[optB86b-vdW] In3Te4 [R-3m, no. 166]: density of states within about 0.2 eV of the Fermi level = 0.251 states/eV per atom
[HSE12s] YPt3Ge [P4mm, no. 99]: density of states within about 0.2 eV of the Fermi level = 0.342 states/eV per atom
[rSCAN] Hf2Sn [I4/mmm, no. 139], on the lattice of Ti2Sn: density of states within about 0.2 eV of the Fermi level = 0.389 states/eV per atom, mean Fermi velocity = 3.740 10⁵ m/s
[DFT-LDA] Sr2N2Cl [C2/c, no. 15], -3% biaxial strain in the (001) plane: density of states within about 0.2 eV of the Fermi level = 0.450 states/eV per atom
[HSE06 hybrid DFT] TiTaC [P21/m, no. 11]: density of states within about 0.2 eV of the Fermi level = 0.465 states/eV per atom
[mTASK] (100)-oriented Ta2Pt surface [I4/mcm, no. 140], 12.7 Å film: density of states within about 0.2 eV of the Fermi level = 0.790 states/eV per atom
[DFT-LDA] ZrCu2Ga [P63/mmc, no. 194]: density of states within about 0.2 eV of the Fermi level = 0.456 states/eV per atom
[HISS] Pd5SnAs [P4/mmm]: density of states within about 0.2 eV of the Fermi level = 0.372 states/eV per atom
[DFT-LDA] TaWV2Ge2 [P4mm, no. 99]: density of states within about 0.2 eV of the Fermi level = 0.698 states/eV per atom
[OFR2] (001)-oriented VNiGe surface [Pnma, no. 62], 10.5 Å film: density of states within about 0.2 eV of the Fermi level = 0.831 states/eV per atom
[DFT (PBEsol)] CoTlSi [P21/m]: density of states within about 0.2 eV of the Fermi level = 0.570 states/eV per atom, shear modulus (Hill average) = 34.12 GPa, Young's modulus (Hill average) = 91.89 GPa, Poisson's ratio (Hill average) = 0.347, longitudinal speed of sound in a polycrystal = 3.824 km/s, transverse speed of sound in a polycrystal = 1.852 km/s
[AM05] Y2Sc2Sn2N [I4/mmm, no. 139]: density of states within about 0.2 eV of the Fermi level = 0.887 states/eV per atom
[HSE06 hybrid DFT] La2AgGa3 [P3m1, no. 156]: density of states within about 0.2 eV of the Fermi level = 0.163 states/eV per atom
[r2SCAN meta-GGA] ScMn2Sn2 [I4/mmm] (remark: not the ground state): density of states within about 0.2 eV of the Fermi level = 0.592 states/eV per atom, spin polarisation near the Fermi level = -54.21 %, largest spin moment on one atom = 3.923 μB
[DFT-LDA] SrMg2Zn2 [I4/mmm, no. 139]: density of states within about 0.2 eV of the Fermi level = 0.588 states/eV per atom
[r2SCAN meta-GGA] LaFeSi2 [R-3m, no. 166]: density of states within about 0.2 eV of the Fermi level = 0.753 states/eV per atom, mean Fermi velocity = 3.509 10⁵ m/s
[r2SCAN+rVV10+SOC] AuCuSi [F-43m], (110) surface, 10.1 Å film (remark: doubtful): density of states within about 0.2 eV of the Fermi level = 0.378 states/eV per atom
[r2SCAN meta-GGA] ZrScFe7 [Cm]: density of states within about 0.2 eV of the Fermi level = 0.553 states/eV per atom, spin polarisation near the Fermi level = -29.65 %, largest spin moment on one atom = 2.566 μB
[HSE06 hybrid DFT] W2Fe3P [P63/mmc], (10-10) surface, 4.1 Å film: density of states within about 0.2 eV of the Fermi level = 0.370 states/eV per atom, spin polarisation near the Fermi level = -2.30 %, largest spin moment on one atom = 3.185 μB
[HSE06 hybrid DFT] CaCu5-type SrPt5, +1.2% biaxial strain in the (10-10) plane: density of states within about 0.2 eV of the Fermi level = 0.475 states/eV per atom, energy relative to the unstrained cell = 5.035 meV/atom, mean in-plane stress, positive in tension = 3.543 GPa
[r2SCAN meta-GGA] W2Co [Fmmm]: density of states within about 0.2 eV of the Fermi level = 0.541 states/eV per atom, mean Fermi velocity = 4.693 10⁵ m/s, shear modulus (Hill average) = 102.9 GPa, Young's modulus (Hill average) = 277.4 GPa, Poisson's ratio (Hill average) = 0.348, longitudinal speed of sound in a polycrystal = 5.110 km/s
[r2SCAN meta-GGA] In4NAs3 [R3m, no. 160], -1.6% biaxial strain in the (0001) plane: density of states within about 0.2 eV of the Fermi level = 0.088 states/eV per atom, energy relative to the unstrained cell = 5.005 meV/atom, mean in-plane stress, positive in tension = -2.039 GPa
[WC] Pd2TeSe6 [P-31m, no. 162] (remark: doubtful): density of states within about 0.2 eV of the Fermi level = 0.424 states/eV per atom
[DFT (PBEsol)] full-Heusler FeCo2Ge, -2% biaxial strain in the (110) plane (remark: doubtful: the average over energy may be far from the value at the Fermi level itself, and can even change the other way): density of states within about 0.2 eV of the Fermi level = 1.099 states/eV per atom
[HSE12+SOC] NbZrTi2N4 [Pmm2]: density of states within about 0.2 eV of the Fermi level = 0.318 states/eV per atom
[LDA (VWN)] TiV2Sb [P42/mmc, no. 131]: density of states within about 0.2 eV of the Fermi level = 1.433 states/eV per atom
[r2SCAN+rVV10] ScPd2Pb [Fm-3m], (110) surface, 9.3 Å film: density of states within about 0.2 eV of the Fermi level = 0.567 states/eV per atom
[r2SCAN meta-GGA] MAX-phase Ti2GaN: density of states within about 0.2 eV of the Fermi level = 0.400 states/eV per atom
[DFT-LDA] TiGe2 [I4/mmm]: density of states within about 0.2 eV of the Fermi level = 0.895 states/eV per atom, mean Fermi velocity = 4.316 10⁵ m/s
[PBEsol+D3(BJ)] AgCu2AsSe4 [I-42m, no. 121]: density of states within about 0.2 eV of the Fermi level = 0.145 states/eV per atom
[DFT (PBEsol)] LiBa2RuO6 [I4/mmm], on the lattice of LiSr2RuO6: density of states within about 0.2 eV of the Fermi level = 0.477 states/eV per atom, shear modulus (Hill average) = 68.18 GPa, Young's modulus (Hill average) = 177.0 GPa, Poisson's ratio (Hill average) = 0.298, longitudinal speed of sound in a polycrystal = 5.897 km/s, transverse speed of sound in a polycrystal = 3.164 km/s
[rVV10] Sc2Ge [P-3m1]: density of states within about 0.2 eV of the Fermi level = 1.443 states/eV per atom, mean Fermi velocity = 1.871 10⁵ m/s, elastic constant C11 = 59.75 GPa, elastic constant C12 = 25.75 GPa, elastic constant C13 = 34.92 GPa, elastic constant C33 = 50.33 GPa